Computed values

We ran PET-OMAD-S (machine-learned potential) on the lead zirconium hafnium oxide Pb2ZrHfO6 [R3m] and found that its unit-cell volume (hexagonal axes) is 429.5 Å³ and its number of formula units Z is 3.
When theta-TaN [P-6m2] is calculated with LAK, the cell volume (Z = 1) is 22.14 Å³.
When TlRhO2(OH)2 [C2/c] is calculated with r2SCAN+rVV10, the unit-cell volume is 340.5 Å³ and the number of atoms in the cell is 32.
When the vanadium molybdenum oxide VMoO5 [P4/n] is calculated with HSE06+D3, the unit-cell volume is 179.6 Å³ and the number of formula units Z is 2.
When simple cubic Sb is calculated with LDA, the unit cell volume (1 atom) is 28.42 Å³.
When GeHfCl6 [R-3m] is calculated with rev-vdW-DF2, the cell volume (hexagonal axes, 24 atoms) is 831.1 Å³.
When Hg4SSe2Te [P3m1] is calculated with PBEsol, the unit-cell volume is 234.5 Å³, the number of formula units Z is 1 and the volume per atom is 29.31 Å³.
When AuI [Cmme] is calculated with r2SCAN+rVV10, the volume of the unit cell is 257.3 Å³, the number of atoms in the cell is 8 and the volume per atom is 32.16 Å³.
When the manganese zirconium fluoride MnZrF6 [R-3] is calculated with r²SCAN, the unit cell volume (hexagonal axes) is 390.2 Å³ and the number of formula units Z is 3.
When the cadmium mercury zinc sulfide CdHgZn3S5 [R3m] is calculated with LDA, the unit-cell volume (hexagonal axes) is 626.9 Å³ and the number of atoms in the cell is 30.
We ran r2SCAN+rVV10 on Pt2AsSe [P-6m2] and found that its unit cell volume (4 atoms) is 72.24 Å³ and its volume per atom is 18.06 Å³.
When CO2-III [Cmce] is calculated with HSE06+D3 (remark: doubtful: two programs disagree under rVV10), the volume of the conventional unit cell is 181.9 Å³ and the number of atoms in the cell is 12.
We ran PET-OMAD-S (machine-learned potential) on BaSr2Al3Ge3H3 [R3] and found that its cell volume V (hexagonal axes) is 699.5 Å³ and its number of atoms in the cell is 36.
We ran r²SCAN on Y3Zn3Ga intermetallic [Imm2] and found that its unit cell volume (14 atoms) is 309.3 Å³.
When the zinc aluminum manganese sulfide Zn2Al3MnS8 [R-3m] is calculated with PBEsol, the unit cell volume (hexagonal axes, 42 atoms) is 729.3 Å³.
We ran r²SCAN on Sc3Te2Se2 [C2/m] and found that its cell volume V is 360.2 Å³ and its number of formula units Z is 2.